BaCa3Al8 (space group P3m1) by r²SCAN -> 5p orbital population per Ba atom (occupied states) 5.9, EF-referenced center of mass of the occupied Ba 5p partial DOS -13.44 eV, 3p orbital population per Al atom (occupied states) 2.5, EF-referenced center of mass of the occupied Al 3p partial DOS -2.72 eV
Ba2CuAuP2 (space group P-6m2, hexagonal) by r2SCAN+rVV10 -> 5p orbital population per Ba atom (occupied states) 6.0, EF-referenced center of mass of the occupied Ba 5p partial DOS -13.85 eV, 3d orbital population per Cu atom (occupied states) 9.8, EF-referenced center of mass of the occupied Cu 3d partial DOS -3.18 eV, 5d orbital population per Au atom (occupied states) 9.7, EF-referenced center of mass of the occupied Au 5d partial DOS -5.37 eV